- Ag<sub>2</sub>NiRhF<sub>8</sub> (space group P2/m, No. 10): r2SCAN+U volumetric mass density 5.29 g/cm^3
- HfNb<sub>3</sub>Cr<sub>8</sub> (space group P3m1, No. 156): r2SCAN electron occupation of the 5d subshell per hafnium atom 3.0, centroid of the occupied Hf 5d PDOS (E<sub>F</sub> = 0) -2.18 eV, electron occupation of the 4d subshell per niobium atom 4.2, centroid of the occupied Nb 4d PDOS (E<sub>F</sub> = 0) -2.30 eV, electron occupation of the 3d subshell per chromium atom 5.2, centroid of the occupied Cr 3d PDOS (E<sub>F</sub> = 0) -1.99 eV
- ZnMnS<sub>2</sub> (space group Pmc2<sub>1</sub>, No. 26): Boltzmann equation in the hybrid HSE06 (remark: without scattering by spins) κ<sub>L</sub>,max/κ<sub>L</sub>,min at 300 K (HSE06, BTE) 1.17, smallest principal value of the lattice thermal conductivity tensor at 300 K (HSE06) 19.2 W/m-K, average lattice thermal conductivity at 300 K from the Boltzmann transport equation (HSE06) 20.73 W/m-K
- TlTi<sub>6</sub>O<sub>4</sub>N<sub>4</sub> (space group P-1, No. 2): r2SCAN ΔH<sub>f</sub> -2.30 eV per atom
- Pd2AuGa8 (space group C2/m): r2SCAN unscreened Drude plasma energy 5.30 eV, minimum unscreened ħω_p over polarizations 4.13 eV, lowest-energy plasmon 14.50 eV, −Re(ε)/Im(ε) at a wavelength of 633 nm 0.38, solar energy absorption of an opaque layer 29 %, luminous transmittance of a 10 nm thick film 11 %
- Ca<sub>3</sub>Mn<sub>2</sub>O<sub>5</sub> (space group Immm, No. 71): PET-OMat-S (machine-learned potential) lowest zone-centre optic mode frequency (negative when imaginary) 85.08 cm^-1
- Li2AgReCl8 (space group P2/m): r2SCAN+rVV10 calculated band gap E<sub>g</sub> 0.10 eV
- tetragonal barium titanate (110)/cubic hafnium oxide (110) heterojunction: r2SCAN+rVV10 with HSE06 band edges VBM of BaTiO<sub>3</sub> relative to HfO<sub>2</sub> -0.305 eV, CBM of BaTiO<sub>3</sub> relative to HfO<sub>2</sub> -2.45 eV